r2SCAN+rVV10 run on PbTe [P63/mmc] (remark: has imaginary modes) finished: highest phonon frequency ω_max = 123 cm^-1, highest zone-centre LO frequency = 121 cm^-1 [measured: PbTe (Fm-3m): zone-centre LO phonon 114 cm⁻¹ (temperature-independent, neutron scattering and tunneling)]
r2SCAN+rVV10 run on CsPuSnTe3 [P21/m] finished: total magnetic moment per atom = 0.8 μB per atom
vdW-DF-cx run on GaAl3Sb4 [Pmm2] finished: theoretical widest DOS gap near the Fermi level EF = 0.845 eV, theoretical electronic gap between occupied and empty levels = 0.845 eV
r²SCAN run on Nb4Ni4SiGe3 [I4mm], [110] axis strained uniaxially by +1.5% finished: atomic volume = 14 Å³ per atom
r²SCAN run on WTe2F [R-3m] finished: atomic volume = 23 Å³ per atom
r²SCAN run on Zr2Nb2Mn6ZnGa [P-3m1] finished: bulk modulus = 99 GPa
GW (G0W0 from r2SCAN) run on Zr2RuPtBi2 [I-42d] finished: theoretical band gap = 1.0 eV
PBEsol+SOC run on Si2CGe [Pmc2_1], (100) plane strained biaxially by -1.5% finished: N(E) within ~0.2 eV of EF = 0.062 states/eV per atom
r2SCAN+rVV10 with HSE06 band edges run on Cu2MgSnTe4 [I-4], Sn on the Mg site (Sn_Mg) (remark: further charges may be stable) finished: full width at half maximum of the emission band at 300 K for electron capture at charge +2 = 0.21 eV
r²SCAN run on Na3AuO2 [P4_2/mnm] finished: rms displacement of Na along c at 298 K = 0.147 angstrom, root-mean-square displacement of sodium perpendicular to the c axis at 298 K = 0.137 angstrom, rms displacement of Au along c at 298 K = 0.108 angstrom, root-mean-square displacement of gold perpendicular to the c axis at 298 K = 0.105 angstrom, rms displacement of O along c at 298 K = 0.116 angstrom, root-mean-square displacement of oxygen perpendicular to the c axis at 298 K = 0.110 angstrom
strained cells' levels (r2SCAN, without spin-orbit coupling) run on AgAlSeS [Cc] finished: electron DP constant = 5.1 eV
r²SCAN run on orthorhombic MgAlB14, evaluated at temperature T = 600 K finished: size of cubic forces relative to harmonic forces in per cent for classical thermal motion = 18, percentage of the inverse lifetime of heat-carrying phonons due to four-phonon collisions = 12, Wigner coherence term as a percentage of total κL = 20